compound  symmetry  system  theory  result
tetragonal ordered In0.25Ga0.5Al0.25Sb  P-42m, tetragonal  -  DFT-PBEsol  lowest zone-center optical phonon frequency (negative if imaginary) 41.78 cm^-1
tetragonal Nb5Ru  P4/mmm, tetragonal  -0.8% strain applied along the [100] axis  hybrid DFT (HSE06)  lowest zone-center optical phonon frequency (negative if imaginary) 83.87 cm^-1
tetragonal Nb2MoAu2  I4/mmm, tetragonal  -  PET-MAD-S 1.6 (machine-learned potential)  lowest zone-center optical phonon frequency (negative if imaginary) 83.78 cm^-1
rhombohedral ThOsH6  R-3m, rhombohedral  at p = 6 GPa  PBEsol0  lowest zone-center optical phonon frequency (negative if imaginary) 82.82 cm^-1
tetragonal V2Ru3Zn  P4/mmm, tetragonal  -2.4% strain applied along the [001] axis  PET-OMAD-S (machine-learned potential)  lowest zone-center optical phonon frequency (negative if imaginary) 114.8 cm^-1
rhombohedral Sb2Se2Te  R3m, rhombohedral  +2.4% strain along [1-100], no Poisson relaxation  r2SCAN+D3(BJ)  lowest zone-center optical phonon frequency (negative if imaginary) 39.40 cm^-1
orthorhombic Pd9AlIn2  Immm, orthorhombic  (001) in-plane biaxial strain of +2.4%  DFT-PBEsol  lowest zone-center optical phonon frequency (negative if imaginary) 55.68 cm^-1
rhombohedral GeSi8C  R3m, rhombohedral  (10-10) in-plane biaxial strain of +0.5%  DFT-PBEsol  lowest zone-center optical phonon frequency (negative if imaginary) 68.21 cm^-1
NaPbIrH6  P3m1  -  DFT (r2SCAN)  lowest zone-center optical phonon frequency (negative if imaginary) 57.17 cm^-1; mean clamped-ion dielectric constant 5.378; long-wavelength refractive index n∞ averaged over polarisation directions 2.319; extraordinary minus ordinary refractive index -0.328
hexagonal Mg2InN  P63/mmc, hexagonal  -  DFT-PBEsol  lowest zone-center optical phonon frequency (negative if imaginary) 25.29 cm^-1; phonon-induced electrical resistivity parallel to the basal plane at room temperature 27.67 micro-ohm cm; c-axis electron-phonon resistivity at room temperature 129.8 micro-ohm cm; dimensionless electron–phonon coupling λel-ph 0.668; electron mean free path (EMFP) at room temperature 5.067 nm
orthorhombic Ta5Pt  Cmmm, orthorhombic  -  HSEsol  lowest zone-center optical phonon frequency (negative if imaginary) 104.9 cm^-1
hexagonal LiCuS  P-6m2, hexagonal  -  PET-OMat-S (machine-learned potential)  lowest zone-center optical phonon frequency (negative if imaginary) 114.5 cm^-1
trigonal GeBi4Te7  P-3m1, trigonal  [1-100]–[0001] shear strain: +3%  GFN1-xTB (tight binding)  lowest zone-center optical phonon frequency (negative if imaginary) -155.4 cm^-1
rhombohedral Sr2TeBr2  R-3m, rhombohedral  +1.5% strain applied along the [0001] axis  rVV10  lowest zone-center optical phonon frequency (negative if imaginary) 53.62 cm^-1
Ir3CuAl4  P4/mmm  on the lattice of Co3CuAl4  SevenNet-0 (machine-learned potential)  lowest zone-center optical phonon frequency (negative if imaginary) 70.50 cm^-1
monoclinic TiPt2Se5Te  Cm, monoclinic  -  r2SCAN+D3(BJ)  lowest zone-center optical phonon frequency (negative if imaginary) 31.44 cm^-1
rhombohedral Y2TeH4  R-3m, rhombohedral  constrained to the La2TeH4 lattice  DFT-PBEsol  lowest zone-center optical phonon frequency (negative if imaginary) 71.81 cm^-1
titanite-type CaGe2O5  C2/c, monoclinic  (001) in-plane biaxial strain of +2%  DFT-PBEsol  lowest zone-center optical phonon frequency (negative if imaginary) 82.85 cm^-1; mean clamped-ion dielectric constant 3.911; long-wavelength refractive index n∞ averaged over polarisation directions 1.978
orthorhombic BSeF  Amm2, orthorhombic  -  r2SCAN+D3(BJ)  lowest zone-center optical phonon frequency (negative if imaginary) 73.15 cm^-1
monoclinic CdSbO2F  P21/m, monoclinic  (100) in-plane biaxial strain of -0.5%  HSE06+D3(BJ)  lowest zone-center optical phonon frequency (negative if imaginary) 13.39 cm^-1
trigonal HgAlSBr  P3m1, trigonal  constrained to the HgAlSCl lattice  r2SCAN+D3(BJ)  lowest zone-center optical phonon frequency (negative if imaginary) 24.37 cm^-1
hexagonal ordered ScTe0.5S0.5  P63/mmc, hexagonal  -  BEEF-vdW  lowest zone-center optical phonon frequency (negative if imaginary) 79.49 cm^-1
Heusler VFe2Al  -  (001) in-plane biaxial strain of +0.5%  DFT (r2SCAN)  lowest zone-center optical phonon frequency (negative if imaginary) 250.6 cm^-1
cubic V4FeW3  Im-3m, cubic  [110]–[001] shear strain: +1.8%  DFT-PBEsol  lowest zone-center optical phonon frequency (negative if imaginary) 138.8 cm^-1
trigonal Sn3SeTe2  P3m1, trigonal  -  DFT-PBEsol  lowest zone-center optical phonon frequency (negative if imaginary) 29.01 cm^-1
monoclinic ZrVC  C2/m, monoclinic  -  DFT-PBEsol  lowest zone-center optical phonon frequency (negative if imaginary) 164.4 cm^-1; dimensionless electron–phonon coupling λel-ph 0.401; electron mean free path (EMFP) at room temperature 3.879 nm
CsRb3Tl2Ag2Te4  Pm  on the lattice of CsRb3Tl2In2Te4  PET-OMat-S (machine-learned potential)  lowest zone-center optical phonon frequency (negative if imaginary) 12.58 cm^-1
tetragonal TiZr2Si2  P4/mbm, tetragonal  -  DFT-PBEsol  lowest zone-center optical phonon frequency (negative if imaginary) 126.1 cm^-1; phonon-induced electrical resistivity parallel to the basal plane at room temperature 44.79 micro-ohm cm; c-axis electron-phonon resistivity at room temperature 42.90 micro-ohm cm; dimensionless electron–phonon coupling λel-ph 0.363; electron mean free path (EMFP) at room temperature 3.639 nm
tetragonal ZrTiSi  I4/mmm, tetragonal  (001) in-plane biaxial strain of -1.2%  DFT-PBEsol  lowest zone-center optical phonon frequency (negative if imaginary) 143.7 cm^-1
trigonal ordered Sn0.75Ge0.25S0.5Se1.5  P3m1, trigonal  +1.2% strain applied along the [1-100] axis  SevenNet-0+D3(BJ) (machine-learned potential)  lowest zone-center optical phonon frequency (negative if imaginary) 11.60 cm^-1
rhombohedral KAl2NbO6  R3, rhombohedral  -  DFT (r2SCAN)  lowest zone-center optical phonon frequency (negative if imaginary) 183.3 cm^-1; mean clamped-ion dielectric constant 3.921; long-wavelength refractive index n∞ averaged over polarisation directions 1.980; extraordinary minus ordinary refractive index -0.093
Ge4PbC3  P3m1  -  MACE-MPA-0 (machine-learned potential)  lowest zone-center optical phonon frequency (negative if imaginary) 37.97 cm^-1